First-principles data

Task: estimate the r2SCAN with spin–orbit coupling result for half-Heusler TiNiSb.
Answer: μ_orb of Ti (spins ∥ [1 −1 1]) -0.004 Bohr magnetons, μ_orb of Ni (spins ∥ [1 −1 1]) 0.003 Bohr magnetons, μ_orb of Ti (spins ∥ [110]) -0.002 Bohr magnetons and μ_orb of Ni (spins ∥ [110]) 0.002 Bohr magnetons

Task: estimate the r2SCAN meta-GGA result for Sc8Pd2Pt (C2/m).
Answer: magnetization 0.040 T and spin polarisation P(E_F) 9 %

Q: What does r2SCAN with HSE06 band edges give for Al replacing Mg (Al_Mg) in MgZn7O8 (Cm) (remark: further charges may be stable)?
A: The (+/0) charge transition level above the VBM is 2.77 eV and the donor ionization energy (+/0) is 0.04 eV.

Task: estimate the r2SCAN+rVV10 with HSE06 band edges result for monoclinic ZnV2O6(001) on top of cubic Si(110), coincidence cell 2.
Answer: VBO (ZnV2O6 − Si) -2.32 eV and CBO (ZnV2O6 − Si) 0.146 eV

Task: estimate the r2SCAN+rVV10 result for In2Sn2Bi3 (Cmmm).
Answer: density of states at the Fermi level 0.59 per eV per atom

Q: What does r2SCAN+rVV10 give for MgZn4Te5 (P3m1) (T = 300 K)?
A: The ω at 50% κ_ph accumulation is 33 cm^-1 and the ω at 90% κ_ph accumulation is 74 cm^-1.

Task: estimate the r2SCAN meta-GGA result for BaHg2(AsO4)2 (P-1).
Answer: modulus of elasticity in shear 15 GPa and E 42 GPa

Task: estimate the r2SCAN+rVV10 shifted to the HSE06 gap result for C6H11Cl2N3O10 (P-1).
Answer: refractive index n at 35° from [010] (λ = 589 nm) 1.53, index of refraction at 40° to the a-axis for a wavelength of 589 nm 1.74 and refractive index (589 nm, 23° from c) 1.75

Task: estimate the r2SCAN meta-GGA result for La4Al6O15 (C2/c).
Answer: largest phonon frequency in the Brillouin zone 919 cm^-1 and highest LO phonon frequency at Γ 919 cm^-1

Q: What does r2SCAN meta-GGA give for Ti4InSnN2 (P-6m2)?
A: The volume-normalised absorption cross-section of a small spherical particle in water over 400–700 nm is 15 μm²/μm³ and the volume-normalised absorption cross-section of a small spherical particle in water over 700–1350 nm is 5.7 μm²/μm³.

Task: estimate the r2SCAN shifted to the HSE06 gap result for SrCO3 (P21/m).
Answer: photon energy hν at the 1 per micron onset of direct absorption 7.52 eV, calculated optical absorption onset relative to E_g 1.00 eV, photon energy hν at the 10 per micron onset of direct absorption 8.22 eV, direct absorption coefficient at 589 nm 0.00 per μm and ideal solar cell efficiency for a 0.5 μm thick absorber with direct absorption only 0.0 %

Task: estimate the r2SCAN+rVV10 result for amorphous Te77In12Ge11 (remark: a learned potential made the glass; this method failed its lab check; its conductivities tend to be low).
Answer: k_AF (T = 300 K) 0.135 W/m·K and heat diffusivity at 300 K 0.117 mm²/s

Task: estimate the r2SCAN+rVV10 result for Cs3Tb2Br9 (R-3c) (remark: 4f levels left out).
Answer: linear pressure coefficient of E_g -115 meV/GPa, calculated band gap volume deformation potential 1.87 eV, calculated change in the smallest direct energy gap per unit volumetric strain 1.87 eV and inverse volume compressibility 16.3 GPa

Q: What does EV93 give for Zn substituting for Fe in SrLaFeSnO6 (Pc) (1 in 4) (remark: not the ground state)?
A: The total magnetic moment per cell is 14 Bohr magnetons and the largest on-site spin moment is 3.850 Bohr magnetons.

Task: estimate the r2SCAN meta-GGA result for Ti2Pd3 (Cmcm).
Answer: resistivity × MFP, worst axis 22.4 ×10⁻¹⁶ Ω m²

Q: What does r2SCAN meta-GGA give for Ca3AlO (Pm-3m)?
A: The ω_p is 3.60 eV, the rms Fermi velocity ⟨v_F²⟩^(1/2) is 4.58 ×10⁵ m/s, the resistivity–mean free path product (ρλ) is 19.4 ×10⁻¹⁶ Ω m² and the current spin polarization is -31 %.

Q: What does r2SCAN meta-GGA give for ZrVAs (P21/m)?
A: The Zr 4d projected DOS at the Fermi level (states/eV per Zr atom) is 0.27, the V 3d projected DOS at the Fermi level (states/eV per V atom) is 0.34, the As 4s projected DOS at the Fermi level (states/eV per As atom) is 0.005 and the As 4p projected DOS at the Fermi level (states/eV per As atom) is 0.038.

Task: estimate the r2SCAN meta-GGA result for CdBeS2 (Pna21).
Answer: B/G 2.21, longitudinal sound velocity v_L 5.51 km/s, S-wave velocity V_S 2.93 km/s, Debye-averaged speed of sound 3.27 km/s, Debye temperature θ_D 364 K and κ_L,min 0.88 W/m·K

Experimentally, NaO2 (Fm-3m) has a density of 2.2 g/cm³.
Task: estimate the r2SCAN meta-GGA result for NaO2 (Pbca).
Answer: energy above the ground-state hull 0.0 meV/atom, cohesive energy 3.11 eV per atom and theoretical density 2.39 g/cm3

Q: What does r2SCAN meta-GGA give for amorphous Fe83P12Co5 (remark: a learned potential made the glass)?
A: The density (d) is 7.356 g/cm3, the average coordination number is 12.349, the mean nearest-neighbour bond distance is 2.571 Å and the formation energy is -0.021 eV per atom.

Q: What does r2SCAN meta-GGA give for Ba2HfO2S2 (I4/mmm)?
A: The average energy of the polar longitudinal-optic modes is 43 meV.

Task: estimate the HSEsol result for a nanosheet of Sn4Se3Te.
Answer: calculated E_gap 0.9 eV

Task: estimate the GGA-PBEsol result for ScAu4 (I4/m) (uniaxially strained by +0.8% along [110]).
Answer: lowest Γ-point phonon frequency excluding acoustic modes (imaginary reported as negative) 77.25 cm^-1

Task: estimate the r2SCAN+rVV10 result for CsKNa2I4 (P2/m).
Answer: electron effective mass m* 0.33 m_e